Calculated properties

Within PBE, GaIn5P6 in Pm, monoclinic is found to have a conventional cell volume (12 atoms) of 304.9 Å³.

ordered PdGe0.5Si0.5 in Pmc2_1, orthorhombic was studied in PET-OMat-S (machine-learned potential), where its volume of the conventional unit cell equals 126.9 Å³ and its number of atoms in the cell equals 8.

Within LDA, β-Mo2Bi2O9 is found to have a unit cell volume of 1456 Å³, a number of atoms in the cell of 104 and a volume per atom of 14.00 Å³.

VWZrN2 in Cc, monoclinic was studied in MACE-MPA-0 (machine-learned potential), where its volume of the conventional unit cell equals 237.4 Å³ and its number of formula units Z equals 4.

Within r2SCAN, ordered TiFeRhIn0.5Ga0.5 in P-4m2, tetragonal is found to have a cell volume V of 115.7 Å³ and a number of atoms in the cell of 8.

Within PBE, cubic cadmium monosulfide in F-43m, cubic is found to have a unit cell volume of 209.2 Å³, a number of formula units Z of 4 and a volume per atom of 26.15 Å³.

Mg2RhNiSb2 in Ibam was studied in MACE-MPA-0 (machine-learned potential), where its cell volume V (Z = 4) equals 465.8 Å³.

Within r2SCAN+rVV10, NiTlBr3 in P6_3/mmc, hexagonal is found to have a cell volume of 525.6 Å³ and a number of atoms in the cell of 20.

Within PBEsol, GaFeCsF6 in P312, trigonal is found to have a volume of the conventional unit cell (9 atoms) of 160.6 Å³.

SrCuSF in P4/nmm was studied in r2SCAN, where its conventional cell volume equals 134.2 Å³, its number of atoms in the cell equals 8 and its volume per atom equals 16.77 Å³.

HgCe3N in Pm-3m, cubic was studied in PBE, where its cell volume equals 118.4 Å³ and its number of formula units Z equals 1.

Within r2SCAN, AlScY2O6 in P2_1/c, monoclinic is found to have a conventional cell volume (20 atoms) of 224.2 Å³ and a volume per atom of 11.21 Å³.